According to r2SCAN+rVV10, AlPTe4 (P-42c) has a C11 of 46.1 GPa, a C12 of 1.7 GPa, a C13 of 11.6 GPa, a C33 of 25.2 GPa, a C44 of 9.2 GPa and a C66 of 1.8 GPa. According to r2SCAN+rVV10, C12H28N6NiS2 (P-1) has a C24 of -2.4 GPa, a C25 of -2.7 GPa, a C26 of 4.6 GPa, a C34 of 0.6 GPa, a C35 of 2.4 GPa and a C36 of 2.0 GPa. At the r2SCAN+rVV10 level, Ba₄Pt (P2/m) shows a C44 of 9.0 GPa, a C55 of 1.0 GPa, a C66 of 8.2 GPa, a C15 of 1.7 GPa, a C25 of -0.2 GPa and a C35 of -2.4 GPa. At the r2SCAN+U level, Sr₃CrSbO₇ (I4mm) shows a C11 of 289 GPa, a C12 of 59.6 GPa, a C13 of 72.7 GPa, a C33 of 207 GPa, a C44 of 69.3 GPa and a C66 of 84.7 GPa. According to r2SCAN, Sc₃TeSe₂ (Immm) has a C11 of 127 GPa, a C12 of 25.0 GPa, a C13 of 81.5 GPa, a C22 of 186 GPa, a C23 of 26.1 GPa and a C33 of 131 GPa. According to r2SCAN, CaCu2F6 (C2/m) has a C44 of 29.5 GPa, a C55 of 26.2 GPa, a C66 of 7.4 GPa, a C15 of 1.4 GPa, a C25 of 11.4 GPa and a C35 of -5.1 GPa. According to r2SCAN, Ba₂InGa₄Ge₃ (P4̄m2) has a C11 of 72.5 GPa, a C12 of 58.3 GPa, a C13 of 29.3 GPa, a C33 of 89.3 GPa, a C44 of 31.4 GPa and a C66 of 27.6 GPa. According to r2SCAN, Ca₃Si₉B₃₆C (R3m) has a C11 of 406 GPa, a C12 of 61.4 GPa, a C13 of 51.7 GPa, a C33 of 373 GPa, a C44 of 137 GPa and a C14 of -17.7 GPa. At the r2SCAN+rVV10 level, Ba₂GaSe₄ (P2₁/c) shows a C11 of 72.3 GPa, a C12 of 18.6 GPa, a C13 of 24.5 GPa, a C22 of 68.7 GPa, a C23 of 22.7 GPa and a C33 of 50.1 GPa. According to r2SCAN, Hg2P3Br (Pbcn) has a C44 of 19.2 GPa, a C55 of 35.7 GPa and a C66 of 25.8 GPa. According to r2SCAN+U, RbTiP₂O₇ (P2₁/c) has a C46 of -0.2 GPa. At the r2SCAN+rVV10 level, TaNbCS₂ (P3m1) shows a C11 of 289 GPa, a C12 of 60.9 GPa, a C13 of 18.3 GPa, a C33 of 71.3 GPa, a C44 of 15.8 GPa and a C14 of 0.2 GPa. At the r2SCAN level, VNiPt₄ (Cmmm) shows a C44 of 96.1 GPa, a C55 of 153 GPa and a C66 of 92.7 GPa. According to r2SCAN, Sr₂(Se₂O₅)(SeO₃) (P1̄) has a C44 of 13.9 GPa, a C55 of 29.0 GPa, a C66 of 12.2 GPa, a C14 of -1.1 GPa, a C15 of -7.3 GPa and a C16 of 1.0 GPa. According to r2SCAN, 6H-perovskite Ba₃DyRu₂O₉ has a C11 of 217 GPa, a C12 of 81.4 GPa, a C13 of 91.7 GPa, a C33 of 229 GPa and a C44 of 43.7 GPa. At the r2SCAN+rVV10 level, Mg3BiSb (P-1) shows a C11 of 74.3 GPa, a C12 of 17.0 GPa, a C13 of 24.9 GPa, a C22 of 60.9 GPa, a C23 of 17.1 GPa and a C33 of 64.9 GPa. According to r2SCAN+U, thulium nickelate (P2₁/c) has a C46 of 0.6 GPa. According to r2SCAN, Re₄Al₁₁ (P1̄) has a C11 of 270 GPa, a C12 of 91.5 GPa, a C13 of 94.7 GPa, a C22 of 309 GPa, a C23 of 95.7 GPa and a C33 of 321 GPa. According to r2SCAN, ScRu2Ga (P4/mmm) has a C11 of 284 GPa, a C12 of 132 GPa, a C13 of 138 GPa, a C33 of 274 GPa, a C44 of 90.1 GPa and a C66 of 74.3 GPa. At the r2SCAN level, Sc2CoSi3 (Cm) shows a C11 of 213 GPa, a C12 of 83.0 GPa, a C13 of 49.3 GPa, a C22 of 229 GPa, a C23 of 103 GPa and a C33 of 186 GPa. At the r2SCAN level, La₆RuAg₅ (Cmmm) shows a C11 of 73.0 GPa, a C12 of 48.0 GPa, a C13 of 45.0 GPa, a C22 of 80.5 GPa, a C23 of 51.1 GPa and a C33 of 77.2 GPa. At the r2SCAN level, Li2PO2N (Cmc21) shows a C11 of 179 GPa, a C12 of 42.6 GPa, a C13 of 40.5 GPa, a C22 of 183 GPa, a C23 of 50.9 GPa and a C33 of 230 GPa. At the r2SCAN level, Sr3LaB24 (Cmmm) shows a C44 of 219 GPa, a C55 of 85.3 GPa and a C66 of 84.8 GPa. At the r2SCAN level, Ba3SrSi8O8N8 (P1) shows a C45 of -0.2 GPa, a C46 of -0.4 GPa and a C56 of 1.0 GPa. According to r2SCAN, Co3CuSb12 (R-3) has a C11 of 149 GPa, a C12 of 48.4 GPa, a C13 of 53.0 GPa, a C33 of 143 GPa, a C44 of 54.6 GPa and a C14 of -9.1 GPa. According to r2SCAN+U, NiNbO₄ (I4₁md) has a C11 of 350 GPa, a C12 of 25.0 GPa, a C13 of 137 GPa, a C33 of 378 GPa, a C44 of 95.1 GPa and a C66 of 33.5 GPa. At the r2SCAN+rVV10 level, Y₄SnAsTe₂ (P2/m) shows a C44 of 56.6 GPa, a C55 of 55.4 GPa, a C66 of 44.3 GPa, a C15 of -19.2 GPa, a C25 of 19.8 GPa and a C35 of 0.8 GPa. At the r2SCAN level, Ti₃Pd₄In₂ (C2/m) shows a C11 of 222 GPa, a C12 of 132 GPa, a C13 of 99.8 GPa, a C22 of 215 GPa, a C23 of 99.0 GPa and a C33 of 224 GPa. At the r2SCAN level, CoIr₂ (Cm) shows a C46 of 16.0 GPa. At the r2SCAN level, MgTi₂In₄ (I4/mmm) (remark: elastically unstable) shows a C11 of 60.7 GPa, a C12 of 80.8 GPa, a C13 of 56.6 GPa, a C33 of 131 GPa, a C44 of 53.2 GPa and a C66 of 65.3 GPa. According to r2SCAN+rVV10, RbKSb₂S₄ (C2) has a C11 of 33.2 GPa, a C12 of 17.9 GPa, a C13 of 15.5 GPa, a C22 of 18.6 GPa, a C23 of 7.1 GPa and a C33 of 65.3 GPa. At the r2SCAN level, Ba₃Ca₂Au₄ (C2/m) shows a C46 of 5.0 GPa.